First-principles data

We ran r²SCAN on Ta3MoCo2 (Fmm2, no. 42) and found that its ρλ product along the least favorable axis is 15.7 ×10⁻¹⁶ Ω m².
We ran HSE on Sr6CdSn(BO3)6 (R-3, no. 148) and found that its ε∞ is 2.99, its index of refraction (n) is 1.73, its double refraction is 0.020, its normal-incidence reflectance below the band gap is 0.071 and its high-frequency polarizability α∞ is 37.9 Å³ per formula unit.
When Sc4Sb2AsSe (P2/m, no. 10) is calculated with r²SCAN, the unscreened intraband plasma energy is 3.54 eV, the minimum unscreened plasma energy over polarizations is 3.41 eV, the lowest plasmon energy is 16.62 eV, the fraction of incident sunlight absorbed by an opaque specimen is 59 %, the VLT (10 nm film) is 37 % and the width of the photon-energy range with hyperbolic dispersion is 0.00 eV.
When cubic BaSnO3 (110) covered by rhombohedral KDyS2 (10-14), coincidence cell 4 is calculated with r2SCAN+rVV10 with HSE06 band edges (remark: 4f levels left out), the hole barrier from KDyS2 into BaSnO3 is 2.44 eV and the electron barrier from BaSnO3 into KDyS2 is 3.02 eV.
When AlBP2 (P-4m2, no. 115) (+1% biaxial (001) strain at constant perpendicular cell length) is calculated with r²SCAN, the energy relative to the unstrained structure is 2.468 meV per atom and the average of the two in-plane principal stresses (tension taken as positive) is 2.541 GPa.
When Ba2CuAu (Pmc21, no. 26) is calculated with r²SCAN, the Ba 5d PDOS at EF (states/eV/Ba atom) is 0.81, the Cu 3d PDOS at EF (states/eV/Cu atom) is 0.049 and the Au 5d PDOS at EF (states/eV/Au atom) is 0.040.
We ran r2SCAN+rVV10 on the Sb2F13(132) surface (P-1, no. 2) (outermost layer F (out of Sb2F9), subsurface half a layer of F, Sb2F8 (out of Sb2F9), half a layer of F and 2 F) (remark: The work function lies outside the usual range, so it may be wrong) and found that its work function Φ is 10.93 eV.
We ran r²SCAN on Ba3CrS5 (P63/mcm) and found that its volume per atom is 25.0 Å3/atom.
When tetragonal cesium tin bromide is calculated with r2SCAN+rVV10 shifted to the HSE06 gap, the calculated onset energy in excess of the band gap Eg is 0.15 eV, the direct absorption onset at α = 10 μm⁻¹ is 2.10 eV, the absorption coefficient at 589 nm from direct transitions is 10 per μm and the η_max of an ideal 0.5 μm thick solar cell (direct transitions only) is 27.3 %.
When (NO)(PF6) (P21) is calculated with HSE, the calculated bandgap energy is 4.81 eV.
When La2Pd5Cu5 (Pmmm, no. 47) is calculated with r²SCAN, the colour parameter L* is 82, the CIELAB a* (+ red, − green) is -2, the CIELAB b* is 3 and the metric chroma C*ab is 3.
We ran r²SCAN on KBePO4 (Pna21) and found that its B/G is 1.57, its longitudinal sound velocity is 6.49 km/s, its transverse speed of sound is 3.81 km/s, its average sound speed v_avg is 4.23 km/s, its θ_Debye is 542 K and its minimum lattice contribution to the thermal conductivity is 1.5 W/mK.